DFT results

| formula | space group | system | functional | remark | result |
|---|---|---|---|---|---|
| As2O5 | P212121 | at 600 K | DFT-r2SCAN | - | median heat-carrier speed in the least thermally conductive direction 1.8 km/s; median relaxation time τ of the heat carriers in the most thermally resistive direction 1.8 ps |
| ZrHf3C4 | Pmmm | - | OFR2 | - | formation enthalpy -1.1 eV per atom |
| CaZnO2 | Pna2_1 | oxygen monovacancy (V(O)), site 4a at 0.1 0.14 0.45 | r2SCAN with HSE06 band edges | further charges may be stable | zero-phonon transition energy for hole capture by the q = +1 defect 2.10 eV; E_rel (h⁺ capture at q = +1) 1.03 eV; ⟨ħω⟩ (h⁺ capture, initial q = +1) 37 meV; Huang–Rhys factor (lower bound) for hole capture in the +1 charge state 28.1; classical NMP hole-capture barrier (initial charge state +1) 0.28 eV; Eem (radiative h⁺ capture, initial charge +1) 1.07 eV |
| FePt (001) deposited on monoclinic Ga2O3 (100) | - | - | r2SCAN+rVV10 | this method failed a lab check: work of separation | work of separation 1.38 J/m^2 |
| Cd2Sn2As2BiSb | C2 | - | PBEsol+D3(BJ) | doubtful: it includes the strain energy of another functional's geometry | CdSnAsSb–CdSnAsBi mixing energy (I212121 endmembers as reference) 0.464 meV per atom |
| Ba3CoRu2O9 | Cmcm | at 300 K | r2SCAN+U | - | lattice thermal conductivity κL of an individual 100 nm crystallite along the a axis 2.6 W/m-K; b-axis κph within one 100 nm crystallite 2.7 W/m-K; lattice thermal conductivity along the c axis within a single 100 nm grain 2.5 W/m-K |
| CsRbPdSi2 | P3m1 | - | DFT (LDA) | - | B0 22 GPa |
| Al2H6B3C3P5O20 | P2_1 | - | HSEsol | - | formation enthalpy -2.1 eV per atom |
| Au2GeO3 | P212121 | - | DFT-r2SCAN | - | splitting between the lowest and next conduction bands at the conduction band minimum 0.00 eV; smallest separation ΔE_min to the next band for near-edge hole states 0.00 eV; hole effective mass in the lightest direction 1.29 m0; effective hole mass mh* along the direction of largest mass 4.49 m0; energy separation between the VBM and the opposite-spin valence band edge 0.00 eV; energy separation between the highest and second-highest valence bands at the VBM k-point 0.10 eV |
| LaMgRu | C2/m | - | DFT-r2SCAN | - | bare Drude plasma energy 3.09 eV; lowest of the three principal unscreened plasma energies 2.40 eV; lowest plasmon excitation energy 13.19 eV; −ε1/ε2 at 633 nm 0.14; solar absorptance at zero transmittance 43 %; visible light transmission (VLT) through a 10 nm film 23 % |
| SrAgAl6 | P4/mmm | - | HISS+SOC | - | calculated band gap 0.0 eV |
| Sr2Ga3Ge | Fmmm | - | DFT-r2SCAN | - | resistivity–mean free path product along the worst axis 60.8 ×10⁻¹⁶ Ω m² |
| melt-quenched amorphous Fe–Ni–Co–Zr (30 at.% Fe, 30 at.% Ni, 28 at.% Co and 12 at.% Zr) | - | - | DFT-r2SCAN | a learned potential made the glass | phonon heat capacity Cv(500 K) in the harmonic approximation 0.393 kJ/(kg K); phonon heat capacity Cv(600 K) in the harmonic approximation 0.396 kJ/(kg K) |
| Sn(SCN)F | Pnma | interstitial Cs | r2SCAN+rVV10, against HSE06's band edges | - | donor transition level below the conduction band minimum 0.95 eV; ionization energy of the deepest defect level, measured from the nearer band edge 0.95 eV |
| Li4GdBiO6 | C2 | - | DFT-r2SCAN | - | formation enthalpy -2.1 eV per atom |
| CsLiPbSe2 | C2/m | (001) surface, 9.8 Å film | DFT-r2SCAN | - | conduction band minimum below the vacuum level 2.1 eV |